Computed values

1. HfLaB4 (P6/mmm, hexagonal): DFT (r2SCAN) unscreened plasma frequency 5.00 eV, RMS Fermi velocity 6.07 ×10⁵ m/s, ρ0λ product 13.0 ×10⁻¹⁶ Ω m², minimum plasma frequency 3.53 eV, plasma frequency along the direction where it is highest 5.60 eV, ρλ along the most favorable axis 10.5 ×10⁻¹⁶ Ω m²
2. Ca3Pd6In2 (Im-3m): DFT (r2SCAN) (remark: metallic, and in good metals electrons carry most of the heat) Pugh's ductility index (B/G) 2.44, speed of sound (longitudinal) 4.00 km/s, transverse elastic wave velocity vt 2.06 km/s, Debye sound velocity vD 2.31 km/s, T_Debye 249 K, minimum phonon thermal conductivity 0.59 W m-1 K-1
3. WP (I41md), (112) surface: DFT (r2SCAN) surface energy σ 1.70 J/m2
4. cubic LaSn3 (100)/cubic Cu3TaS4 (100) interface: r2SCAN+rVV10 closest atomic contact across the interface 2.73 Å, interface dipole 0.15 eV
5. ZrLa2S5 (Pnma, orthorhombic), free carriers (electrons): r2SCAN + SOC maximum PF/τ at 300 K 3.8 ×10¹⁰ W/(m K² s), maximum PF/τ at 600 K 10 ×10¹⁰ W/(m K² s), maximum PF/τ at 900 K 16 ×10¹⁰ W/(m K² s)
6. HfCa2K3O6 (C2/m, monoclinic): DFT (r2SCAN) magnetic polarization J 0.063 T, spin polarisation at the Fermi level -100 %
7. Y6PtO12 (R-3), at 300 K: DFT (r2SCAN) κ_lat 4.1 W m-1 K-1, lattice thermal conductivity κl in the absence of isotopic disorder 4.2 W m-1 K-1, lattice thermal conductivity of a polycrystal with 100 nm grains 3.0 W m-1 K-1, thermal diffusivity α (lattice only) 1.7 mm²/s, isochoric volumetric heat capacity 2.46 MJ/(m³ K), heat-capacity-weighted anharmonic linewidth (% of frequency) 2.5
8. InGdO3 (P63cm, hexagonal): hybrid DFT (HSE06) theoretical bandgap 3.44 eV
9. ZrFeAl (Imma): DFT (r2SCAN) magnetic polarization J 0.34 T, spin polarisation at the Fermi level 1 %
10. Ag3SbI2F6 (C2/m, monoclinic): DFT (r2SCAN) effective hole mass along a direction tilted 2° from the normal to the a–b plane 0.78 m0, m*h,b 1.0 m0, valence-band hole effective mass at an angle of 2° to a 2.7 m0
11. Zn2Rh3Nb (P4/mmm, tetragonal): DFT (r2SCAN) Nb 4d projected DOS at the Fermi level (states/eV per Nb atom) 0.83, Rh 4d projected DOS at the Fermi level (states/eV per Rh atom) 0.46, Zn 3d projected DOS at the Fermi level (states/eV per Zn atom) 0.007
12. C2H6Cl5SeTa (Cmc21), -2% biaxial strain in the (001) plane: rVV10 average volume per atom 16.6 Å³/atom